Compound	Symmetry	Case	Theory	Result
hafnium zirconium sulfide Hf2ZrS6	Cm, No. 8	+1% [100] uniaxial strain	r²SCAN	first-shell S bond distance (max.) 2.642 Å; average lateral strain -0.461 %
orthorhombic SnS	Pnma, No. 62	-	r²SCAN	first-shell S bond distance (max.) 2.643 Å
C22H24S2	P-1, No. 2	-	HSE06+D3	first-shell S bond distance (max.) 1.734 Å
KSbS2	C2/c	-0.75% uniaxial strain along [010]	r²SCAN	first-shell S bond distance (max.) 2.773 Å; average lateral strain 0.166 %
BaCu2GeS3Se	P1	-	r²SCAN	first-shell S bond distance (max.) 2.532 Å
Ba2YInAg2S2Se4	C2/m, No. 12	-0.75% [100] uniaxial strain	HSE06	first-shell S bond distance (max.) 3.132 Å; average lateral strain 0.172 %